DFT results

With r2SCAN+rVV10, we obtain for CsCaCl3 in Cmcm a formation energy from the elements of -2.66 eV/atom. Calculations on half-Heusler HfPtGe in F-43m with MACE-MPA-0 (machine-learned potential) yield a formation energy from the elements of -0.98 eV/atom. Calculations on orthorhombic Na2SiSe3 in #40 with r2SCAN yield a formation energy from the elements of -0.88 eV/atom. With PBEsol, we obtain for rhombohedral SnB3 (tin boride) in #166 a formation energy from the elements of 0.53 eV/atom. Calculations on Si4B2As4O17 in Cm with r2SCAN+rVV10 yield a formation energy from the elements of -2.27 eV/atom. Calculations on MnO(OH)2 in Cm with r2SCAN+U+rVV10 yield a formation energy from the elements of -1.44 eV/atom. Calculations on NbPtSn in F-43m with r2SCAN yield a formation energy from the elements of -0.42 eV/atom. With r2SCAN+rVV10, we obtain for CuInTeS in I212121 a formation energy from the elements of -0.44 eV/atom.